Calculated properties

rhombohedral Mo2WB6 (space group No. 166); LDA (VWN); mean density of states in a window of roughly ±0.2 eV centred on EF: 0.354 states/eV per atom
cubic Pu4As3P (space group No. 221), (001) plane strained biaxially by +1.5%; AM05; mean density of states in a window of roughly ±0.2 eV centred on EF: 3.953 states/eV per atom; spin polarization near the Fermi level: 97.81 %; largest on-site spin moment: 4.920 μ_B
rhombohedral TlErTe2 (space group No. 166); PBEsol+SOC (remark: not the ground state; doubtful: the cells may be in different spin or electronic states, so their differences needn't come from the stated change); mean density of states in a window of roughly ±0.2 eV centred on EF: 1.902 states/eV per atom; maximum absolute local orbital moment: 3.172 μ_B
La5P4As, (001) slab, ~11 Å thick ({110} of the parent cubic lattice), outermost La replaced by Sc; DFT (r2SCAN); mean density of states in a window of roughly ±0.2 eV centred on EF: 0.464 states/eV per atom
hexagonal WTiS2Se2 (space group No. 187), cell parameters taken from WNbS2Se2; rVV10; mean density of states in a window of roughly ±0.2 eV centred on EF: 0.194 states/eV per atom
tetragonal MoCu2Ag (space group No. 123); DFT (LDA); mean density of states in a window of roughly ±0.2 eV centred on EF: 0.517 states/eV per atom; average Fermi velocity: 5.202 10⁵ m/s
tetragonal YAu2Mg2 (space group No. 139); hybrid DFT (HSE06); mean density of states in a window of roughly ±0.2 eV centred on EF: 0.419 states/eV per atom
tetragonal Ti5Ir (space group No. 123); BLYP; mean density of states in a window of roughly ±0.2 eV centred on EF: 1.272 states/eV per atom
MgY2 (space group I4/mmm), +1.5% biaxial strain in the (100) plane; r²SCAN+SOC; mean density of states in a window of roughly ±0.2 eV centred on EF: 1.339 states/eV per atom; average Fermi velocity: 2.167 10⁵ m/s; ΔE vs. the undeformed cell: 2.751 meV atom⁻¹; mean in-plane stress σ∥ (positive = tensile): 0.924 GPa
Pb2RuTaO6 (space group P4/mmm); r²SCAN+SOC; mean density of states in a window of roughly ±0.2 eV centred on EF: 0.214 states/eV per atom; largest on-site spin moment: 0.770 μ_B; maximum absolute local orbital moment: 0.011 μ_B
cubic YAgCuPb (space group No. 216); rSCAN; mean density of states in a window of roughly ±0.2 eV centred on EF: 0.327 states/eV per atom; average Fermi velocity: 8.803 10⁵ m/s
monoclinic FeCo2(0 0 1) surface (space group No. 12), 4.0 Å thin film; WC; mean density of states in a window of roughly ±0.2 eV centred on EF: 1.126 states/eV per atom; spin polarization near the Fermi level: -68.59 %; largest on-site spin moment: 2.731 μ_B
tetragonal TiNb(1 1 0) surface (space group No. 139), 11.4 Å thin film; DFT (PBEsol); mean density of states in a window of roughly ±0.2 eV centred on EF: 1.455 states/eV per atom
orthorhombic Pd3S (space group No. 63); v2-sregTM; mean density of states in a window of roughly ±0.2 eV centred on EF: 0.383 states/eV per atom
orthorhombic Ta3CoPd2Ge3 (space group No. 38); DFT (PBEsol); mean density of states in a window of roughly ±0.2 eV centred on EF: 0.733 states/eV per atom
tetragonal Y4AuZn (space group No. 123), (001) plane strained biaxially by +2.4%; WC; mean density of states in a window of roughly ±0.2 eV centred on EF: 1.488 states/eV per atom
VTlF2, (11-20) slab, thickness ≈ 10 Å, indices referred to the ordered cell; DFT (r2SCAN); mean density of states in a window of roughly ±0.2 eV centred on EF: 0.183 states/eV per atom; spin polarization near the Fermi level: 29.91 %; largest on-site spin moment: 2.430 μ_B
BaCuGa2 (space group R-3m); hybrid DFT (HSE06); mean density of states in a window of roughly ±0.2 eV centred on EF: 0.565 states/eV per atom; average Fermi velocity: 5.296 10⁵ m/s
L12 Pt3Ga; mBEEF; mean density of states in a window of roughly ±0.2 eV centred on EF: 0.533 states/eV per atom; average Fermi velocity: 3.782 10⁵ m/s
TaRu5Si4, (101) slab, about 9 Å thick, orientation given in the ordered crystal's axes, with molybdenum in place of the outermost ruthenium; hybrid DFT (HSE06); mean density of states in a window of roughly ±0.2 eV centred on EF: 0.329 states/eV per atom
tetragonal Pb2CaBiBr2Cl (space group No. 123); DFT (LDA); mean density of states in a window of roughly ±0.2 eV centred on EF: 0.204 states/eV per atom; isotropic shear modulus μ (Hill approximation): 13.49 GPa; E_VRH: 36.09 GPa; C11: 82.20 GPa; C12: 18.56 GPa; C13: 12.86 GPa
rhombohedral RuFeO3 (space group No. 161); DFT (PBEsol); mean density of states in a window of roughly ±0.2 eV centred on EF: 0.583 states/eV per atom; spin polarization near the Fermi level: 3.10 %; largest on-site spin moment: 2.762 μ_B
trigonal HfW2C3 (space group No. 164), cell parameters taken from HfNb2C3; DFT (PBEsol); mean density of states in a window of roughly ±0.2 eV centred on EF: 0.471 states/eV per atom; direction-averaged Drude plasma frequency: 5.503 eV; Drude ħω_p (ab-plane component): 5.513 eV; ωp ∥ c: 5.482 eV; ⟨ρλ⟩ (orientational average): 9.066 10⁻¹⁶ Ω m²; (ρλ)_ab: 8.881 10⁻¹⁶ Ω m²
Sn2Se3 (space group R-3m); DFT (LDA); mean density of states in a window of roughly ±0.2 eV centred on EF: 0.431 states/eV per atom; isotropic shear modulus μ (Hill approximation): 16.02 GPa; E_VRH: 42.99 GPa; C11: 90.21 GPa; C12: 35.62 GPa; C13: 31.45 GPa
rhombohedral W2CoAl3 (space group No. 166); LDA (VWN); mean density of states in a window of roughly ±0.2 eV centred on EF: 0.306 states/eV per atom
tetragonal Ca2MgPt4Ge3 (space group No. 115); DFT (r2SCAN); mean density of states in a window of roughly ±0.2 eV centred on EF: 0.544 states/eV per atom
rhombohedral SrCu2Sn(11-20) surface (space group No. 166), 8.9 Å thin film; r²SCAN-L; mean density of states in a window of roughly ±0.2 eV centred on EF: 0.340 states/eV per atom
tetragonal MgAgBi (space group No. 129); DFT (PBEsol); mean density of states in a window of roughly ±0.2 eV centred on EF: 0.197 states/eV per atom; isotropic shear modulus μ (Hill approximation): 10.10 GPa; E_VRH: 28.53 GPa; C11: 86.23 GPa; C12: 24.32 GPa; C13: 48.25 GPa
orthorhombic ZrCd2 (space group No. 70); DFT (r2SCAN); mean density of states in a window of roughly ±0.2 eV centred on EF: 0.749 states/eV per atom; direction-averaged Drude plasma frequency: 3.411 eV; ⟨ρλ⟩ (orientational average): 16.94 10⁻¹⁶ Ω m²
tetragonal Ir2Rh(0 0 1) surface (space group No. 139), 11.4 Å thin film; MS0; mean density of states in a window of roughly ±0.2 eV centred on EF: 1.114 states/eV per atom
SrCaRh2Ge2 (space group P4mm); SCAN; mean density of states in a window of roughly ±0.2 eV centred on EF: 0.571 states/eV per atom
cubic RuPd3 (space group No. 221); OFR2; mean density of states in a window of roughly ±0.2 eV centred on EF: 1.519 states/eV per atom